## Mg2FeRuGe2 (space group Ibam)
r2SCAN results
iron 3d occupation number per atom: 6.8
iron 3d band centre (filled states only, Fermi level at zero): -2.79 eV
ruthenium 4d occupation number per atom: 7.6
ruthenium 4d band centre (filled states only, Fermi level at zero): -2.60 eV
germanium 4s occupation number per atom: 1.6
germanium 4s band centre (filled states only, Fermi level at zero): -9.21 eV